Computed values

DFT-r2SCAN gives rhombohedral Hf2V3Cu [R-3m, #166] a unit-cell volume (hexagonal axes) of 283.9 Å³ and a number of atoms in the cell of 18.
DFT-r2SCAN gives orthorhombic ordered Zr0.5Ti0.5Si0.5Ge0.5 [Pmmm, #47] a unit-cell volume (4 atoms) of 68.48 Å³.
DFT-r2SCAN gives tetragonal SrZn3Ga [I4mm, #107] a unit-cell volume (Z = 2) of 200.7 Å³.
DFT-PBEsol predicts that cubic LiZrIrSn [F-43m, #216] has a unit-cell volume (16 atoms) of 264.4 Å³.
r2SCAN+rVV10 predicts that orthorhombic LiScCrAs2 [Pnma, #62] has a unit-cell volume (Z = 4) of 364.2 Å³ and a volume per atom of 18.21 Å³.
PBEsol+D3 predicts that rhombohedral LiLaS2 [R-3m, #166] has a unit-cell volume (hexagonal axes) of 262.2 Å³ and a number of atoms in the cell of 12.
r2SCAN+U predicts that tetragonal Mg30AlVO32 [P4/mmm, #123] has a unit-cell volume (Z = 1) of 599.0 Å³.
DFT-r2SCAN gives tetragonal Mg2MnPt9 [P4/mmm, #123] a unit-cell volume (12 atoms) of 181.0 Å³.
DFT-r2SCAN predicts that tetragonal NaBiS2 [I41/amd, #141] has a unit-cell volume (16 atoms) of 374.1 Å³.
DFT-r2SCAN predicts that CdGe2O5 [P-1] has a unit-cell volume of 179.8 Å³, a number of formula units Z of 2 and a volume per atom of 11.24 Å³.
WC predicts that SrCaS2 [P4/mmm] has a unit-cell volume of 98.76 Å³ and a number of formula units Z of 1.
rSCAN gives tetragonal CsLiZnTe2 [I-4m2, #119] a unit-cell volume (Z = 2) of 317.0 Å³.
DFT-r2SCAN predicts that tetragonal LiBaSb [P4/nmm, #129] has a unit-cell volume (6 atoms) of 187.4 Å³.
r2SCAN+rVV10 gives orthorhombic Nb4CoRh3 [Fmm2, #42] a unit-cell volume of 486.5 Å³, a number of formula units Z of 4 and a volume per atom of 15.20 Å³.
DFT-PBE predicts that monoclinic AuGaS2 [C2/m, #12] has a unit-cell volume of 147.6 Å³, a number of atoms in the cell of 8 and a volume per atom of 18.45 Å³.
DFT-PBEsol predicts that monoclinic Ti29S30 [Cm, #8] has a unit-cell volume of 1705 Å³, a number of atoms in the cell of 118 and a volume per atom of 14.45 Å³.
DFT-PBEsol predicts that TiNi2Cu [P4/mmm] has a unit-cell volume (Z = 1) of 47.41 Å³ and a volume per atom of 11.85 Å³.
r2SCAN+D4 predicts that monoclinic BiGeSe2I [C2/m, #12] has a unit-cell volume (Z = 4) of 609.4 Å³.
r2SCAN+D3(BJ)-ATM predicts that monoclinic Mg2Zn3HgO6 [C2, #5] has a unit-cell volume of 248.5 Å³, a number of atoms in the cell of 24 and a volume per atom of 10.35 Å³.
vdW-DF-cx gives monoclinic Ta2VMn [P2/m, #10] a unit-cell volume (4 atoms) of 59.52 Å³.
DFT-HSE06 predicts that omega-Ti has a unit-cell volume of 50.77 Å³ and a number of atoms in the cell of 3.
DFT-r2SCAN predicts that hexagonal BaSr3Mn2Ti2O12 [P63/mmc, #194] has a unit-cell volume of 479.2 Å³ and a number of formula units Z of 2.
PBE+D3(BJ) predicts that hexagonal ordered In0.5Ga0.5S [P-6m2, #187] has a unit-cell volume (8 atoms) of 190.6 Å³.
DFT-PBEsol predicts that orthorhombic Sc4AsP2S [Cmmm, #65] has a unit-cell volume (16 atoms) of 291.9 Å³.
DFT-r2SCAN predicts that tetragonal ScPt3Zn2 [P4/mmm, #123] has a unit-cell volume of 90.78 Å³ and a number of atoms in the cell of 6.
DFT-r2SCAN gives monoclinic HfTi2Mn8Zn [Cm, #8] a unit-cell volume (Z = 2) of 354.0 Å³.
PET-OMat-S (machine-learned potential) gives cubic Mn [Fm-3m, #225] a unit-cell volume of 44.70 Å³ and a number of atoms in the cell of 4.
DFT-r2SCAN predicts that monoclinic V7Os5Be4 [P2, #3] has a unit-cell volume (16 atoms) of 195.5 Å³ and a volume per atom of 12.22 Å³.
DFT-HSE06 predicts that Cu2Ge3O8 [C2/m] (remark: not the ground state) has a unit-cell volume (Z = 2) of 267.7 Å³ and a volume per atom of 10.30 Å³.
DFT-PBE gives orthorhombic PuVB4 [Cmmm, #65] a unit-cell volume of 241.2 Å³, a number of formula units Z of 4 and a volume per atom of 10.05 Å³.
r2SCAN+rVV10 predicts that Sb2O3 [P21/m] has a unit-cell volume of 197.9 Å³ and a number of atoms in the cell of 10.
DFT-r2SCAN gives tetragonal PtAg3 [I4/mmm, #139] a unit-cell volume of 133.2 Å³ and a number of formula units Z of 2.